Computed values

| crystal | space group | functional | remark | result |
|---|---|---|---|---|
| Co4Si3 | R-3 | PET-OMat, harmonic, at constant volume, on a structure that the potential relaxed and DFT didn't | - | harmonic heat capacity at 298 K by a learned potential 151.9 J/(mol K) |
| amorphous SiAlON (22 at.% Si, 15.9 at.% Al, 51 at.% O and 11.2 at.% N) | - | r2SCAN+rVV10 | a learned potential made the glass | vibrational entropy at 300 K 1.55 k_B per atom; zero-point energy 101 meV/atom |
| LaCuAl11 | C2/m | DFT-r2SCAN | - | energy above hull 42 meV/atom; cohesive energy 3.80 eV/atom; states at Fermi level 0.41 per eV per atom; unenhanced Sommerfeld coefficient 12.5 mJ/(mol K²); density 3.70 g/cm³ |
| amorphous AlBSiON (23.7 at.% Al, 11.4 at.% B, 8.8 at.% Si, 28.1 at.% O and 28.1 at.% N) | - | r2SCAN+rVV10 | a learned potential made the glass | vibrational entropy at 300 K 1.40 k_B per atom; zero-point energy 107 meV/atom |
| Ti3Au2In3 | P-62m | DFT-r2SCAN | - | energy above hull 20 meV/atom; cohesive energy 3.86 eV/atom; states at Fermi level 0.59 per eV per atom; unenhanced Sommerfeld coefficient 11.12 mJ/(mol K²); density 9.65 g/cm³; formation energy with spin-orbit coupling -0.370 eV/atom |
| 3R-silver indium oxide (AgInO2) | - | PET-OMAD-S (machine-learned potential) | - | mean linear thermal expansion coefficient at 300 K 6.712 10⁻⁶/K; mean Grüneisen parameter at 300 K 0.992; heat capacity at constant pressure at 300 K 83.20 J/(mol K); entropy at 298.15 K 109.64 J/(mol K) |
| CaMo3(BO3)4 | C2 | r2SCAN+U | - | isochoric heat capacity (50 K) 38 J/(mol K); isochoric heat capacity (100 K) 122 J/(mol K); isochoric heat capacity (200 K) 242 J/(mol K); isochoric heat capacity (298 K) 316 J/(mol K); isochoric heat capacity (600 K) 422 J/(mol K); isochoric heat capacity (1000 K) 466 J/(mol K) |
| AgScS2 | C2/m | DFT-r2SCAN | - | vibrational entropy (50 K) 24.4 J/(mol K); vibrational entropy (100 K) 53.6 J/(mol K); vibrational entropy (200 K) 102.8 J/(mol K); vibrational entropy (298 K) 137.6 J/(mol K); vibrational entropy (600 K) 204.4 J/(mol K); vibrational entropy (1000 K) 254.8 J/(mol K) |
| Nd3Bi7 | Immm | r2SCAN+rVV10 | 4f levels left out | energy above hull 18 meV/atom; states at Fermi level 0.53 per eV per atom; unenhanced Sommerfeld coefficient 12.5 mJ/(mol K²); density 9.90 g/cm³; formation energy with spin-orbit coupling -0.710 eV/atom |
| Ti4WAl3 | P4/mmm | DFT-r2SCAN | - | energy above hull 35 meV/atom; cohesive energy 5.02 eV/atom; states at Fermi level 0.82 per eV per atom; unenhanced Sommerfeld coefficient 15.44 mJ/(mol K²); density 5.94 g/cm³; formation energy with spin-orbit coupling -0.327 eV/atom |
| defect chalcopyrite HgAl2Se4 | I-4 | DFT-PBEsol | - | mean linear thermal expansion coefficient at 300 K 8.259 10⁻⁶/K; mean Grüneisen parameter at 300 K 0.600; heat capacity at constant pressure at 300 K 161.77 J/(mol K); entropy at 298.15 K 256.20 J/(mol K) |
| Tl2SnCl6 (thallium hexachlorostannate) | Fm-3m | r2SCAN+rVV10 | - | vibrational entropy (50 K) 100.8 J/(mol K); vibrational entropy (100 K) 194.4 J/(mol K); vibrational entropy (200 K) 321.3 J/(mol K); vibrational entropy (298 K) 404.1 J/(mol K); vibrational entropy (600 K) 557.1 J/(mol K); vibrational entropy (1000 K) 670.5 J/(mol K) |
| Co5NiSn6 | Cmmm | PBEsol+DMFT | - | electronic heat capacity coefficient γ 49.72 mJ/(mol K²) |
| MgNi4P2 | P4_2/mnm | DFT-r2SCAN | - | energy above hull 0.0 meV/atom; cohesive energy 4.44 eV/atom; states at Fermi level 0.45 per eV per atom; unenhanced Sommerfeld coefficient 7.42 mJ/(mol K²); density 6.33 g/cm³ |
| Hf3AsP2 | P63/mmc | DFT-r2SCAN | - | energy above hull 53 meV/atom; cohesive energy 6.12 eV/atom; states at Fermi level 0.40 per eV per atom; unenhanced Sommerfeld coefficient 5.64 mJ/(mol K²); density 10.09 g/cm³; formation energy with spin-orbit coupling -1.324 eV/atom |
| HfTiAg | P4/nmm | DFT-r2SCAN | - | energy above hull 30 meV/atom; cohesive energy 4.68 eV/atom; states at Fermi level 0.52 per eV per atom; unenhanced Sommerfeld coefficient 3.69 mJ/(mol K²); density 9.90 g/cm³; formation energy with spin-orbit coupling -0.048 eV/atom |